{"compound": "BiCuSnS₄", "space_group": "Imma", "method": "HSE06+SOC", "undoped conductivity over relaxation time (c, 300 K) [×10¹⁸ per Ω m s]": 0.0075, "undoped conductivity over relaxation time (c, 600 K) [×10¹⁸ per Ω m s]": 0.35, "undoped conductivity over relaxation time (c, 900 K) [×10¹⁸ per Ω m s]": 1.6}
{"compound": "delafossite CuRhO₂", "space_group": "R3̄m", "method": "r2SCAN+SOC", "remark": "The undoped crystal's own electrons and holes change the coefficient by 10 μV/K or more up to 10¹⁹ per cm³ at 900 K, and the second set's often at heavier doping and lower temperature too. Those values, of which some even have their sign reversed, hang on the gap, and on giving electrons and holes the same relaxation time. r2SCAN usually makes a gap too narrow. HSE06 gives these bands a gap of 2.26 eV", "undoped conductivity over relaxation time (600 K) [×10¹⁸ per Ω m s]": 0.0020, "undoped conductivity over relaxation time (900 K) [×10¹⁸ per Ω m s]": 0.083}
{"compound": "stannite Cu₂CdSiTe₄", "method": "HSE06+SOC", "undoped conductivity over relaxation time (a, 600 K) [×10¹⁸ per Ω m s]": 0.00013, "undoped conductivity over relaxation time (a, 900 K) [×10¹⁸ per Ω m s]": 0.0082, "undoped conductivity over relaxation time (c, 600 K) [×10¹⁸ per Ω m s]": 0.00011, "undoped conductivity over relaxation time (c, 900 K) [×10¹⁸ per Ω m s]": 0.0070}
{"compound": "Ag2HgGeTeSe3", "space_group": "Cm", "method": "r2SCAN+SOC", "remark": "The undoped crystal's own electrons and holes change the coefficient by 10 μV/K or more up to 10¹⁹ per cm³ at 300 K, up to 10²⁰ at 600 K and up to 10²⁰ at 900 K, and the second set's often at heavier doping and lower temperature too. Those values, of which some even have their sign reversed, hang on the gap, and on giving electrons and holes the same relaxation time. r2SCAN usually makes a gap too narrow. HSE06 gives these bands a gap of 0.35 eV", "undoped conductivity over relaxation time (best conducting, 300 K) [×10¹⁸ per Ω m s]": 1.0, "undoped conductivity over relaxation time (best conducting, 600 K) [×10¹⁸ per Ω m s]": 2.9, "undoped conductivity over relaxation time (best conducting, 900 K) [×10¹⁸ per Ω m s]": 5.3, "undoped conductivity over relaxation time (second, 300 K) [×10¹⁸ per Ω m s]": 0.43, "undoped conductivity over relaxation time (second, 600 K) [×10¹⁸ per Ω m s]": 1.5, "undoped conductivity over relaxation time (second, 900 K) [×10¹⁸ per Ω m s]": 3.1}
{"compound": "SnS2", "space_group": "R-3m", "method": "r2SCAN+SOC", "undoped conductivity over relaxation time (900 K) [×10¹⁸ per Ω m s]": 0.00078}
{"compound": "Tb2SnS5", "space_group": "Pbam", "method": "HSE06", "undoped conductivity over relaxation time (a, 600 K) [×10¹⁸ per Ω m s]": 0.00044, "undoped conductivity over relaxation time (a, 900 K) [×10¹⁸ per Ω m s]": 0.016, "undoped conductivity over relaxation time (b, 600 K) [×10¹⁸ per Ω m s]": 0.00078, "undoped conductivity over relaxation time (b, 900 K) [×10¹⁸ per Ω m s]": 0.031, "undoped conductivity over relaxation time (c, 600 K) [×10¹⁸ per Ω m s]": 0.00096, "undoped conductivity over relaxation time (c, 900 K) [×10¹⁸ per Ω m s]": 0.038}
{"compound": "ordered SbTe₀.₅S₂.₅", "space_group": "Cmcm", "method": "r2SCAN+SOC", "remark": "The undoped crystal's own electrons and holes change the coefficient by 10 μV/K or more up to 10¹⁹ per cm³ at 600 K and up to 10²⁰ at 900 K, and the second set's often at heavier doping and lower temperature too. Those values, of which some even have their sign reversed, hang on the gap, and on giving electrons and holes the same relaxation time. r2SCAN usually makes a gap too narrow", "undoped conductivity over relaxation time (300 K) [×10¹⁸ per Ω m s]": 0.0021, "undoped conductivity over relaxation time (600 K) [×10¹⁸ per Ω m s]": 0.35, "undoped conductivity over relaxation time (900 K) [×10¹⁸ per Ω m s]": 2.4}
{"compound": "Ba₂Cu₂ZrS₅", "space_group": "C2/m", "method": "r2SCAN+SOC", "remark": "The undoped crystal's own electrons and holes change the coefficient by 10 μV/K or more up to 10¹⁹ per cm³ at 600 K and up to 10²⁰ at 900 K, and the second set's often at heavier doping and lower temperature too. Those values, of which some even have their sign reversed, hang on the gap, and on giving electrons and holes the same relaxation time. r2SCAN usually makes a gap too narrow. HSE06 gives these bands a gap of 0.95 eV", "undoped conductivity over relaxation time (third, 300 K) [×10¹⁸ per Ω m s]": 0.00089, "undoped conductivity over relaxation time (third, 600 K) [×10¹⁸ per Ω m s]": 0.059, "undoped conductivity over relaxation time (third, 900 K) [×10¹⁸ per Ω m s]": 0.28}
{"compound": "NdPdAs", "space_group": "P6₃/mmc", "method": "HSE06", "undoped conductivity over relaxation time (300 K) [×10¹⁸ per Ω m s]": 70, "undoped conductivity over relaxation time (600 K) [×10¹⁸ per Ω m s]": 75, "undoped conductivity over relaxation time (900 K) [×10¹⁸ per Ω m s]": 83}
{"compound": "Bi₂OSe₂", "space_group": "P4/nmm", "method": "HSE06+SOC", "undoped conductivity over relaxation time (a, 300 K) [×10¹⁸ per Ω m s]": 0.0015, "undoped conductivity over relaxation time (a, 600 K) [×10¹⁸ per Ω m s]": 0.29, "undoped conductivity over relaxation time (a, 900 K) [×10¹⁸ per Ω m s]": 1.9}
{"compound": "NbP", "space_group": "I41md", "method": "HSE06+SOC", "undoped conductivity over relaxation time (300 K) [×10¹⁸ per Ω m s]": 24, "undoped conductivity over relaxation time (600 K) [×10¹⁸ per Ω m s]": 37, "undoped conductivity over relaxation time (900 K) [×10¹⁸ per Ω m s]": 52}
{"compound": "Bi₃InTe₆", "space_group": "R3m", "method": "HSE06+SOC", "undoped conductivity over relaxation time (300 K) [×10¹⁸ per Ω m s]": 0.73, "undoped conductivity over relaxation time (600 K) [×10¹⁸ per Ω m s]": 1.9, "undoped conductivity over relaxation time (900 K) [×10¹⁸ per Ω m s]": 3.3}
{"compound": "ordered ZnSnSb₁.₅As₀.₅", "space_group": "C2", "method": "r2SCAN+SOC", "remark": "The undoped crystal's own electrons and holes change the coefficient by 10 μV/K or more up to 10¹⁸ per cm³ at 300 K, up to 10¹⁹ at 600 K and up to 10²⁰ at 900 K, and the second set's often at heavier doping and lower temperature too. Those values, of which some even have their sign reversed, hang on the gap, and on giving electrons and holes the same relaxation time. r2SCAN usually makes a gap too narrow. HSE06 gives these bands a gap of 0.35 eV", "undoped conductivity over relaxation time (best conducting, 300 K) [×10¹⁸ per Ω m s]": 0.26, "undoped conductivity over relaxation time (best conducting, 600 K) [×10¹⁸ per Ω m s]": 1.4, "undoped conductivity over relaxation time (best conducting, 900 K) [×10¹⁸ per Ω m s]": 3.5, "undoped conductivity over relaxation time (second, 900 K) [×10¹⁸ per Ω m s]": 2.8}
{"compound": "ScAl₃C₃", "space_group": "P6₃/mmc", "method": "r2SCAN+SOC", "remark": "The undoped crystal's own electrons and holes change the coefficient by 10 μV/K or more up to 10¹⁹ per cm³ at 600 K and up to 10²⁰ at 900 K, and the second set's often at heavier doping and lower temperature too. Those values, of which some even have their sign reversed, hang on the gap, and on giving electrons and holes the same relaxation time. r2SCAN usually makes a gap too narrow. HSE06 gives these bands a gap of 0.74 eV", "undoped conductivity over relaxation time (a, 300 K) [×10¹⁸ per Ω m s]": 0.0074, "undoped conductivity over relaxation time (a, 600 K) [×10¹⁸ per Ω m s]": 0.34, "undoped conductivity over relaxation time (a, 900 K) [×10¹⁸ per Ω m s]": 1.6, "undoped conductivity over relaxation time (c, 300 K) [×10¹⁸ per Ω m s]": 0.014, "undoped conductivity over relaxation time (c, 600 K) [×10¹⁸ per Ω m s]": 0.60, "undoped conductivity over relaxation time (c, 900 K) [×10¹⁸ per Ω m s]": 2.4}
{"compound": "As₂Te₂Se", "space_group": "R3̄m", "method": "r2SCAN+SOC", "remark": "The undoped crystal's own electrons and holes change the coefficient by 10 μV/K or more up to 10¹⁸ per cm³ at 600 K and up to 10¹⁹ at 900 K, and the second set's often at heavier doping and lower temperature too. Those values, of which some even have their sign reversed, hang on the gap, and on giving electrons and holes the same relaxation time. r2SCAN usually makes a gap too narrow. HSE06 gives these bands a gap of 0.61 eV", "undoped conductivity over relaxation time (300 K) [×10¹⁸ per Ω m s]": 0.00046, "undoped conductivity over relaxation time (600 K) [×10¹⁸ per Ω m s]": 0.099, "undoped conductivity over relaxation time (900 K) [×10¹⁸ per Ω m s]": 0.86}
{"compound": "SbSe", "space_group": "Imm2", "method": "r2SCAN+SOC", "remark": "The undoped crystal's own electrons and holes change the coefficient by 10 μV/K or more up to 10²⁰ per cm³ at 300 K, up to 10²⁰ at 600 K and up to 10²⁰ at 900 K, and the second set's often at heavier doping and lower temperature too. Those values, of which some even have their sign reversed, hang on the overlap, and on giving electrons and holes the same relaxation time. r2SCAN can close a real gap. HSE06 gives these bands a gap of 0.02 eV", "undoped conductivity over relaxation time (a, 300 K) [×10¹⁸ per Ω m s]": 4.4, "undoped conductivity over relaxation time (a, 600 K) [×10¹⁸ per Ω m s]": 14, "undoped conductivity over relaxation time (a, 900 K) [×10¹⁸ per Ω m s]": 32, "undoped conductivity over relaxation time (b, 300 K) [×10¹⁸ per Ω m s]": 2.1, "undoped conductivity over relaxation time (b, 600 K) [×10¹⁸ per Ω m s]": 3.5, "undoped conductivity over relaxation time (b, 900 K) [×10¹⁸ per Ω m s]": 5.5}
{"compound": "In2O3", "space_group": "Pnma", "method": "r2SCAN+SOC", "remark": "The undoped crystal's own electrons and holes change the coefficient by 10 μV/K or more up to 10¹⁸ per cm³ at 600 K and up to 10¹⁹ at 900 K, and the second set's often at heavier doping and lower temperature too. Those values, of which some even have their sign reversed, hang on the gap, and on giving electrons and holes the same relaxation time. r2SCAN usually makes a gap too narrow. HSE06 gives these bands a gap of 1.68 eV", "undoped conductivity over relaxation time (600 K) [×10¹⁸ per Ω m s]": 0.0023, "undoped conductivity over relaxation time (900 K) [×10¹⁸ per Ω m s]": 0.084}
{"compound": "ZnSnAsP", "space_group": "I2₁2₁2₁", "method": "r2SCAN+SOC", "remark": "The undoped crystal's own electrons and holes change the coefficient by 10 μV/K or more up to 10¹⁸ per cm³ at 900 K, and the second set's often at heavier doping and lower temperature too. Those values hang on the gap, and on giving electrons and holes the same relaxation time. r2SCAN usually makes a gap too narrow. HSE06 gives these bands a gap of 1.13 eV", "undoped conductivity over relaxation time (a, 600 K) [×10¹⁸ per Ω m s]": 0.0033, "undoped conductivity over relaxation time (a, 900 K) [×10¹⁸ per Ω m s]": 0.061, "undoped conductivity over relaxation time (b, 600 K) [×10¹⁸ per Ω m s]": 0.0033, "undoped conductivity over relaxation time (b, 900 K) [×10¹⁸ per Ω m s]": 0.061, "undoped conductivity over relaxation time (c, 600 K) [×10¹⁸ per Ω m s]": 0.0031, "undoped conductivity over relaxation time (c, 900 K) [×10¹⁸ per Ω m s]": 0.056}
{"compound": "CsLaCdTe3", "space_group": "Cmcm", "method": "r2SCAN+SOC", "undoped conductivity over relaxation time (a, 900 K) [×10¹⁸ per Ω m s]": 7.9e-05, "undoped conductivity over relaxation time (b, 900 K) [×10¹⁸ per Ω m s]": 1.4e-05, "undoped conductivity over relaxation time (c, 900 K) [×10¹⁸ per Ω m s]": 2.2e-05}
{"compound": "HgAsP", "space_group": "P3m1", "method": "r2SCAN+SOC", "remark": "The undoped crystal's own electrons and holes change the coefficient by 10 μV/K or more up to 10¹⁹ per cm³ at 600 K and up to 10¹⁹ at 900 K, and the second set's often at heavier doping and lower temperature too. Those values, of which some even have their sign reversed, hang on the gap, and on giving electrons and holes the same relaxation time. r2SCAN usually makes a gap too narrow. HSE06 gives these bands a gap of 0.61 eV", "undoped conductivity over relaxation time (300 K) [×10¹⁸ per Ω m s]": 0.0010, "undoped conductivity over relaxation time (600 K) [×10¹⁸ per Ω m s]": 0.21, "undoped conductivity over relaxation time (900 K) [×10¹⁸ per Ω m s]": 1.6}
{"compound": "ordered ZrSe₀.₅S₁.₅", "space_group": "C2/m", "method": "r2SCAN+SOC", "remark": "The undoped crystal's own electrons and holes change the coefficient by 10 μV/K or more up to 10¹⁹ per cm³ at 900 K, and the second set's often at heavier doping and lower temperature too. Those values hang on the gap, and on giving electrons and holes the same relaxation time. r2SCAN usually makes a gap too narrow. HSE06 gives these bands a gap of 1.26 eV", "undoped conductivity over relaxation time (best conducting, 600 K) [×10¹⁸ per Ω m s]": 0.0024, "undoped conductivity over relaxation time (best conducting, 900 K) [×10¹⁸ per Ω m s]": 0.080, "undoped conductivity over relaxation time (second, 600 K) [×10¹⁸ per Ω m s]": 0.0023, "undoped conductivity over relaxation time (second, 900 K) [×10¹⁸ per Ω m s]": 0.071, "undoped conductivity over relaxation time (third, 600 K) [×10¹⁸ per Ω m s]": 0.0013, "undoped conductivity over relaxation time (third, 900 K) [×10¹⁸ per Ω m s]": 0.042}
{"compound": "BaYCuTeSe2", "space_group": "Cmcm", "method": "HSE06+SOC", "undoped conductivity over relaxation time (600 K) [×10¹⁸ per Ω m s]": 9.8e-06, "undoped conductivity over relaxation time (900 K) [×10¹⁸ per Ω m s]": 0.0013}
{"compound": "BiInTe₃", "space_group": "P2₁/m", "method": "r2SCAN+SOC", "remark": "The undoped crystal's own electrons and holes change the coefficient by 10 μV/K or more up to 10¹⁹ per cm³ at 300 K, up to 10²⁰ at 600 K and up to 10²⁰ at 900 K, and the second set's often at heavier doping and lower temperature too. Those values, of which some even have their sign reversed, hang on the gap, and on giving electrons and holes the same relaxation time. r2SCAN usually makes a gap too narrow. HSE06 gives these bands a gap of 0.24 eV", "undoped conductivity over relaxation time (best conducting, 300 K) [×10¹⁸ per Ω m s]": 0.36, "undoped conductivity over relaxation time (best conducting, 600 K) [×10¹⁸ per Ω m s]": 3.0, "undoped conductivity over relaxation time (best conducting, 900 K) [×10¹⁸ per Ω m s]": 7.1, "undoped conductivity over relaxation time (second, 300 K) [×10¹⁸ per Ω m s]": 0.28, "undoped conductivity over relaxation time (second, 600 K) [×10¹⁸ per Ω m s]": 2.3, "undoped conductivity over relaxation time (second, 900 K) [×10¹⁸ per Ω m s]": 5.0}
{"compound": "α-Nb₂C", "space_group": "Pnma", "method": "r2SCAN+SOC", "remark": "The undoped crystal's own electrons and holes change the coefficient by 10 μV/K or more up to 10²¹ per cm³ at 300 K, up to 10²¹ at 600 K and up to 10²¹ at 900 K, and the second set's often at heavier doping and lower temperature too. Those values, of which some even have their sign reversed, hang on the overlap, and on giving electrons and holes the same relaxation time. r2SCAN can close a real gap", "undoped conductivity over relaxation time (300 K) [×10¹⁸ per Ω m s]": 91, "undoped conductivity over relaxation time (600 K) [×10¹⁸ per Ω m s]": 99, "undoped conductivity over relaxation time (900 K) [×10¹⁸ per Ω m s]": 110}